Calculated properties

## delafossite ScAgO2
r2SCAN+rVV10 results
total magnetic moment: 0.00 μB/formula unit

## PtAu4 [I4/mmm]
r2SCAN results
magnetic moment: 0.00 μB per formula unit

## Pd19Tl5 [Pmm2]
r2SCAN results
net magnetisation: 0.00 μB per formula unit

## hexagonal Co3Mn3AsSb2 [P-62m, hexagonal]
PBE results
remark: another spin order may be lower
total spin moment: 9.56 μB per formula unit

## monoclinic H2NiO2 [C2/m, monoclinic]
PBE0 results
net magnetic moment: 0.00 μB per formula unit

## hexagonal GaSr3N3 [P6_3/m, hexagonal]
r2SCAN results
net magnetic moment: 0.00 μB per formula unit

## orthorhombic Sn2HfO6 [Cmmm, orthorhombic]
r2SCAN+rVV10 results
net magnetic moment: 0.00 μB per formula unit

## tetragonal ZnPt5P [P4/mmm, tetragonal]
r2SCAN results
total magnetic moment: 0.00 μB/formula unit

## chalcopyrite ZnSiAs2 [I-42d]
HSE06 results
total spin moment per formula unit: 0.00 μB

## cubic CoK2F6 [Fm-3m, cubic]
r2SCAN results
net magnetisation: 5.00 μB per formula unit

## Li2Ca(CO3)2 [R-3]
r2SCAN+rVV10 results
net moment per formula unit: 0.00 μB

## triclinic As2I4NH3 [P1, triclinic]
rev-vdW-DF2 results
net moment per formula unit: 0.00 μB

## Bi3PtGe2O11 [Pc]
r2SCAN results
magnetic moment: 0.00 μB/formula unit

## tetragonal Sc2Ba2Ge2O [I4/mmm, tetragonal]
r2SCAN+rVV10 results
total magnetic moment per formula unit: 0.00 μB

## rhombohedral MoTiCoS6 [R-3m, rhombohedral]
r2SCAN+rVV10 results
net moment: 0.00 μB/formula unit

## β-hafnium molybdate
r2SCAN results
magnetic moment: 0.00 μB/formula unit

## rhombohedral Ti7InZn8F48 [R-3, rhombohedral]
r2SCAN0 results
remark: the magnetic order is undecided
magnetic moment: 1.00 μB per formula unit

## monoclinic PbMoO2 [C2/m, monoclinic]
LDA results
magnetic moment: 0.00 μB/formula unit

## α-MnAs [P63/mmc]
r2SCAN results
net magnetic moment: 3.67 μB per formula unit

## Pb2CoZnO2Se2 [P3m1]
HLE17 results
remark: not the ground state
net moment: 2.99 μB/formula unit

## orthorhombic RuTiSi [Pnma, orthorhombic]
r2SCAN+rVV10 results
magnetic moment: 0.00 μB per formula unit

## triclinic LaI4 [P-1, triclinic]
r2SCAN+rVV10 results
total spin moment: 0.00 μB per formula unit

## Ag2HgZn2 [I4mm]
r2SCAN+rVV10 results
net magnetic moment: 0.00 μB/formula unit

## tetragonal Ni4GdAs2 [P4_2/mnm, tetragonal]
r2SCAN results
magnetic moment per formula unit: 0.00 μB

## Nd2FeIrO6 [P21/c]
r2SCAN results
remark: 4f moments left out
magnetic moment per formula unit: 0.00 μB

## cubic FeZrSr2O6 [Fm-3m, cubic]
PBEsol results
remark: other calculations of this phase find no net moment
magnetic moment per formula unit: 2.0 μB

## GdPt2Ga2 [P4/nmm]
r2SCAN results
net moment: 0.00 μB/formula unit

## ScCo2Pt [P4mm]
r2SCAN results
remark: the magnetic order is undecided
total spin moment: 3.54 μB/formula unit

## tetragonal cerium dicarbide [I4/mmm, tetragonal]
r2SCAN results
remark: in its own antiferromagnetic order
net moment: 0.00 μB/formula unit

## orthorhombic Mn2MgSeTe2 [Immm, orthorhombic]
MVS results
remark: not the ground state
net magnetic moment: 10.00 μB/formula unit

## monoclinic NpSrK2Te4 [P2/m, monoclinic]
r2SCAN+rVV10 results
total magnetic moment: 0.00 μB per formula unit

## orthorhombic CuCo3Y3 [Cmcm, orthorhombic]
r2SCAN results
net magnetisation: 0.00 μB per formula unit